First-principles data

Formula; Symmetry; System; Functional; Remark; Result
tetragonal Zr5Te4(100)/cubic PbSe(110); -; -; r2SCAN+rVV10; -; minimum interfacial distance 2.70 Å
Ba2ZnF6; I4/mmm; holes; r2SCAN + SOC; -; "Seebeck coefficient (1e+18 cm⁻³ doping, 900 K) 852 μV/K; Seebeck coefficient (1e+19 cm⁻³ doping, 900 K) 654 μV/K; Seebeck coefficient (1e+20 cm⁻³ doping, 900 K) 455 μV/K; Seebeck coefficient (1e+21 cm⁻³ doping, 900 K) 253 μV/K"
hexagonal Fe6SiGe2(10-10); P-62m; film 5.6 angstroms in thickness; PBEsol; -; workfunction 4.75 eV
cubic ordered W0.75Mo0.25; Fm-3m; -; r²SCAN; -; "unscreened plasma frequency 7.3 eV; r.m.s. band velocity at the Fermi level 0.89 ×10⁶ m/s; total DOS at the Fermi level (both spins) 0.41 per eV per atom; electron-phonon interaction constant λ_el-ph 0.29; λ_tr 0.28; phonon energy at which the cumulative transport electron-phonon coupling reaches half its total 21 meV"
trigonal WInBiO6; P-31c; -; r²SCAN; -; VB1–VB2 splitting 1.11 eV
non-crystalline Al-Si-La-O-N (cation ratio Al:Si:La = 55:30:15, N/(N+O) = 0.26); -; -; r2SCAN+rVV10; "a learned potential made the glass; this method failed its lab check; its conductivities tend to be low"; "κ_AF(300 K) 0.973 W m⁻¹ K⁻¹; D_th at 300 K 0.451 mm²/s"
hexagonal C9H21O4P; P63; -; r2SCAN+rVV10; -; "hole effective mass m_h* in the (001) plane 30 m_0; m_h* along c 1.9 m_0"
Y3MoC3; Cmcm; -; r²SCAN; -; mean atomic volume 17.2 Å³/atom